Crystal & Space group & Case & Theory & Remark & Result & experiment \\
\hline
La3CoSiS7 & P63 & - & DFT (r2SCAN) & - & log moment slope with log volume -0.02; hydrostatic bulk modulus 67.0 GPa & - \\
Be2SiCN4 & I-42m & - & DFT (r2SCAN) & - & formation energy -0.8 eV/atom & - \\
Sr3Mg2In3 & Cmcm & - & DFT (r2SCAN) & - & calculated band gap 0.0 eV & - \\
Cu3Au-type MnPt3 & - & - & DFT (r2SCAN) & - & bulk modulus 229 GPa & - \\
interface between W(110) and HfO2(100) (polar orthorhombic hafnia type) & - & - & r²SCAN+rVV10 with HSE06 band edges & - & electron barrier 1.87 eV & - \\
BiRh2Te2 & P63/mmc & - & r²SCAN+rVV10 & - & field gradient Vzz (Bi) 38.2 ×10²¹ V/m²; field gradient's asymmetry (Bi) 0.00; quadrupole coupling size (Bi) 390 MHz; highest NQR line (Bi) 65.0 MHz; field gradient Vzz (Rh) -1.56 ×10²¹ V/m²; field gradient's asymmetry (Rh) 0.00 & - \\
BaSrHfSnO6 & F-43m & - & DFT (r2SCAN) & - & density 7.33 g/cm³; energy above competing phases 19 meV/atom; cohesive energy 6.11 eV/atom & - \\
alpha-ThSi2-type lanthanum disilicide & I41/amd & - & v2-sregTM & - & density of states within about 0.2 eV of the Fermi level 0.500 states/eV per atom & - \\
AgPtIO6 & P-31c & - & r²SCAN shifted to the HSE06 gap & - & refractive index at 589 nm (across c) 2.73; refractive index at 589 nm (along c) 2.54 & - \\
Sr2Ag4Ga3Al & P-4m2 & - & DFT (r2SCAN) & - & states at the Fermi level per eV per atom of its element (Sr 4d) 0.53; states at the Fermi level per eV per atom of its element (Ag 4d) 0.070; states at the Fermi level per eV per atom of its element (Ga 4s) 0.043; states at the Fermi level per eV per atom of its element (Ga 4p) 0.67; states at the Fermi level per eV per atom of its element (Al 3p) 0.48 & - \\
SrCuScSeS2 & Cmcm & - & DFT (r2SCAN) & - & static dielectric constant 19 & - \\
Sr2Bi2O2Se3 & C2/m & H interstitial & hybrid DFT (HSE06) & - & transition level above valence band (+1/-1) 1.30 eV; transition level below conduction band (+1/-1) 0.39 eV & - \\
SrAu4Zn2 & I4/mmm & - & DFT (r2SCAN) & metallic, and in good metals electrons carry most of the heat & bulk over shear modulus 4.73; longitudinal sound speed 3.16 km/s; transverse sound speed 1.28 km/s; mean sound speed 1.45 km/s; Debye temperature 162 K; minimum lattice thermal conductivity 0.45 W/(m K) & - \\
Ni2InSe2S & Cc & - & DFT (r2SCAN) & - & mean Bader basin volume (Ni) 14.1 Å³; mean Bader basin volume (In) 20.0 Å³; mean Bader basin volume (Se) 27.8 Å³; mean Bader basin volume (S) 23.7 Å³ & - \\
AgIn12Bi3 & P4/mmm & - & DFT (r2SCAN) & - & interband ε2 (0.5 eV) 161; interband ε2 (0.75 eV) 105; interband ε2 (1 eV) 76; interband ε2 (1.25 eV) 51; interband ε2 (1.5 eV) 40; interband ε2 (2 eV) 21 & - \\
SrHfO3(001)/cubic CdS(110) stack & - & - & r²SCAN+rVV10 & - & work of separation 1.25 J/m²; shortest distance across 2.33 Å; interface dipole -0.869 eV & - \\
Hf5IrZn4 & P4/mmm & - & DFT (r2SCAN) & - & states at the Fermi level per eV per atom of its element (Hf 5d) 0.44; states at the Fermi level per eV per atom of its element (Ir 5d) 0.54; states at the Fermi level per eV per atom of its element (Zn 3d) 0.008 & - \\
CdZnSe2 & P-4m2 & Se-site N, in the growth environment that most promotes this defect & r²SCAN+rVV10 with HSE06 band edges & further charges may be stable & formation energy with Fermi level in mid gap 2.37 eV & - \\
BaS2O7 (barium pyrosulfate) & P-1 & - & DFT (r2SCAN) & - & elastic constant (C11) 39.4 GPa; elastic constant (C12) 12.3 GPa; elastic constant (C13) 16.1 GPa; elastic constant (C22) 33.2 GPa; elastic constant (C23) 27.0 GPa; elastic constant (C33) 38.4 GPa & - \\
CaAl2Te2Se2 & Pnc2 & cell parameters taken from SrAl2Te2Se2 & DFT (r2SCAN) & - & mean electronic relative permittivity 5.746; long-wavelength refractive index (mean over directions) 2.397 & - \\
CrIrF6 & R-3 & - & r²SCAN+U & - & effective density of valence states at 300 K 2.2e+20 per cm³; distance to the next valence band of its spin 0.09 eV; distance to the valence top of the other spin 0.16 eV & - \\
Ta (tantalum) & P-421m & - & DFT (r2SCAN) & - & resistivity at 300 K 200 μΩ cm & Ta (bcc, Im-3m): resistivity = 12.45 μΩ cm (298 K) \\
HgSb2 & Cmcm & - & r²SCAN+rVV10 & - & states at the Fermi level per eV per atom of its element (Hg 5d) 0.017; states at the Fermi level per eV per atom of its element (Sb 5s) 0.036; states at the Fermi level per eV per atom of its element (Sb 5p) 0.38 & - \\
TlYO3 & R-3 & - & hybrid DFT (HSE06) & - & calculated band gap 2.9 eV & - \\